Calculated properties

When Ni4Al6O15(BO3) (space group Pm, No. 6) is calculated with r2SCAN, the net spin moment is 0.0 Bohr magnetons per atom. We ran r2SCAN on BaSr4Nb5O15 (space group P4/mmm, No. 123) and found that its density of electronic states at εF is 0.24 per eV per atom.